Within vdW-DF2, BaSiTeO6 (P-6c2) is found to have a bulk modulus B of 98 GPa. Within r²SCAN, MoTe2O7 (P21/c) is found to have a bulk modulus B of 29 GPa. La3ScO6 (Cmc21) was studied in r²SCAN, where its bulk modulus B equals 117 GPa. Cu$_6$MgCa$_2$ (P$\bar{3}$m1, no. 164) was studied in r²SCAN, where its bulk modulus B equals 65 GPa. GaZn$_2$Y$_2$ (C2/m, no. 12) was studied in r²SCAN, where its bulk modulus B equals 72 GPa. Within r²SCAN, wurtzite-kesterite ZnAg$_2$SiS$_4$ is found to have a bulk modulus B of 67 GPa. Within r²SCAN, HoCuAl (P-62m) is found to have a bulk modulus B of 92 GPa. Within r²SCAN, AuCuRhMg (Pmmm, no. 47) is found to have a bulk modulus B of 145 GPa.